Compound, Space group, Theory, Result
KZn2Po2, P21/c, r²SCAN, conventional cell volume (80 atoms) 2531 Å³
TmBi2O4Cl, P4/mmm, HSE06, conventional cell volume 132.2 Å³; number of formula units Z 1; volume per atom 16.53 Å³
BaPbTaNbO6, F-43m, LDA, conventional cell volume (Z = 4) 523.6 Å³
HfRhPdAg, Pmmm, HSE12, conventional cell volume 64.12 Å³; number of atoms in the cell 4
MnCu5Be2, I4/mmm, r²SCAN, conventional cell volume (Z = 2) 174.9 Å³
ordered Hg0.25Mg0.75Te0.75Se0.25, Pm, PBEsol, conventional cell volume 254.8 Å³; number of atoms in the cell 8
Ga6AlSb7, Imm2, r²SCAN, conventional cell volume 810.7 Å³; number of atoms in the cell 28
Ti2CAs, R3m, SevenNet-0 (machine-learned potential), conventional cell volume (hexagonal axes) 162.1 Å³; number of formula units Z 3